Calculated properties

At the r2SCAN level, Sc6AlGaN2 [Fm-3m] shows a cell volume V of 675.2 Å³, a number of formula units Z of 4 and a volume per atom of 16.88 Å³. According to WC, TiIrRhGa [#216] has a volume of the conventional unit cell (Z = 4) of 227.1 Å³. According to r2SCAN, Ba4Ir2O9 [#194] has a unit-cell volume of 497.1 Å³ and a number of atoms in the cell of 30. At the MACE-MPA-0 (machine-learned potential) level, Sb3Al4P4As3 [#160] shows a cell volume (hexagonal axes) of 1087 Å³ and a number of formula units Z of 3. According to PET-OMAD-S (machine-learned potential), FeSi-type PdGa has a unit cell volume (Z = 4) of 116.1 Å³. According to r2SCAN+rVV10, Zn26SnTe27 [#216] has a volume of the conventional unit cell (Z = 4) of 6188 Å³ and a volume per atom of 28.65 Å³. According to r2SCAN+rVV10, TeSe2 [#5] has a unit cell volume of 172.9 Å³ and a number of formula units Z of 2. At the BLYP level, Pt2AgNiSi4 [#6] shows a cell volume of 131.0 Å³ and a number of atoms in the cell of 8. According to PET-OMat-S+D3(BJ) (machine-learned potential), ordered Cd0.4Hg0.6Te [#119] has a unit-cell volume (20 atoms) of 700.3 Å³. According to r2SCAN+U+rVV10, Cu5O2(PO4)2 [#2] has a unit cell volume (Z = 1) of 183.4 Å³ and a volume per atom of 10.79 Å³. At the BEEF-vdW level, PtSe [#225] shows a unit cell volume (8 atoms) of 151.9 Å³. At the r2SCAN+rVV10 level, Cu3SbSe4 [#121] shows a cell volume of 356.8 Å³ and a number of formula units Z of 2. According to PET-MAD-S 1.6 (machine-learned potential), Fr2LuInI6 [#225] has a conventional cell volume (40 atoms) of 1985 Å³. According to r2SCAN, Sc2Rh4SnGe [P4/nmm] has a conventional cell volume (16 atoms) of 249.8 Å³ and a volume per atom of 15.61 Å³. According to r2SCAN, Ba3Gd4O9 [R3] has a cell volume V (hexagonal axes, Z = 3) of 849.6 Å³. According to r2SCAN, Ca3Cu4In2 [#12] has a cell volume of 391.0 Å³, a number of atoms in the cell of 18 and a volume per atom of 21.72 Å³.